triclinic Ag2Mo2O7
functional: r2SCAN+D3
conventional cell volume (22 atoms): 286.2 Å³

Pb2Mn2STe3 (C2/m)
functional: r2SCAN meta-GGA
remark: not the ground state
conventional cell volume: 443.5 Å³
number of atoms in the cell: 16